Computed values

SrPdNi (Imma)
functional: hybrid DFT (HSE06)
remark: without LO-TO splitting
maximum zone-center phonon frequency (no LO-TO splitting): 195 cm-1

AlB2-type hafnium diboride (P6/mmm)
functional: DFT (r2SCAN)
remark: without LO-TO splitting
maximum zone-center phonon frequency (no LO-TO splitting): 814 cm-1